Calculated properties

HSE06 predicts that InRbTe2 (I4/mcm, tetragonal) has a calculated minimum direct energy gap of 2.19 eV.